DFT results

At the r²SCAN level, okayamalite (Ca$_{2}$SiB$_{2}$O$_{7}$) (remark: signs depend on the cell's orientation) shows a r$_{41}$^el of -0.10 pm/V and a r$_{63}$^el of -0.10 pm/V.
According to r²SCAN, WPdSrO$_{6}$ (P312) (remark: signs depend on the cell's orientation) has a r$_{22}$^el of -0.59 pm/V and a r$_{41}$^el of 0.00 pm/V.
According to r²SCAN, Al2SiSe (I-42d) (remark: signs depend on the cell's orientation) has a r$_{63}$^el of 2.16 pm/V and a r$_{41}$^el of 2.08 pm/V.
According to r2SCAN and r2SCAN+rVV10, ZnSiSb$_{2}$ (I-42d) (remark: signs depend on the cell's orientation) has a r$_{63}$^el of -4.20 pm/V and a r$_{41}$^el of -4.10 pm/V.
According to r2SCAN and r2SCAN+rVV10, Mg$_{3}$GeTe$_{4}$ (I-42m) (remark: signs depend on the cell's orientation) has a r$_{41}$^el of -0.46 pm/V and a r$_{63}$^el of -0.44 pm/V.
According to r²SCAN, SnBeAsP (I2$_{1}$2$_{1}$2$_{1}$) (remark: signs depend on the cell's orientation) has a r$_{63}$^el of 1.26 pm/V, a r$_{52}$^el of 1.34 pm/V and a r$_{41}$^el of 1.35 pm/V.
At the r²SCAN level, GaAuTi (F-43m) (remark: signs depend on the cell's orientation) shows a r$_{41}$^el of 0.09 pm/V.
At the r²SCAN level, AlGaZnSe$_{4}$ (I-4) (remark: signs depend on the cell's orientation) shows a r$_{63}$^el of -2.59 pm/V, a r$_{41}$^el of -2.53 pm/V, a r$_{51}$^el of 0.34 pm/V and a r$_{13}$^el of 0.35 pm/V.
At the r²SCAN level, Pb$_{2}$NbO$_{8}$Se$_{2}$Cl (P2$_{1}$) (remark: signs depend on the cell's orientation) shows a r$_{22}$^el of 0.25 pm/V, a r$_{32}$^el of 0.22 pm/V, a r$_{12}$^el of 0.06 pm/V, a r$_{43}$^el of 0.20 pm/V, a r$_{61}$^el of 0.04 pm/V and a r$_{63}$^el of -0.06 pm/V.
At the r²SCAN level, Nd4O4Se3 (Amm2) (remark: signs depend on the cell's orientation) shows a r$_{51}$^el of 2.96 pm/V, a r$_{13}$^el of 1.27 pm/V, a r$_{33}$^el of 0.38 pm/V, a r$_{42}$^el of 0.01 pm/V and a r$_{23}$^el of 0.01 pm/V.